DFT results

We ran GGA-PBEsol on AuMg$_3$ (P31m) and found that its density of states within about 0.4 eV of the Fermi energy is 0.290 states/eV per atom.

We ran r²SCAN on TiV2 (Fd-3m) and found that its wavenumber of the lowest-lying optical phonon at the Brillouin zone centre (negative if imaginary) is -166.8 cm-1.

When the alpha-Y$_2$Si$_2$O$_7$ (01$\bar{1}$) surface (outermost layer O, subsurface YO) is calculated with r²SCAN, the displacement of surface oxygen atoms away from the middle of the slab is 0.01 angstrom.

When Ti substituting for Co in Co3Si (P63/mmc) (1 in 18) is calculated with GGA-PBEsol, the substitution energy is -0.83 eV.